Task: estimate the r2SCAN result for Ca2 Cu1 F2 O2 [I4/mmm].
Answer: elastic constant (C11) 239 GPa, elastic constant (C12) 127 GPa, elastic constant (C13) 41.2 GPa, elastic constant (C33) 184 GPa, elastic constant (C44) 36.1 GPa and elastic constant (C66) 103 GPa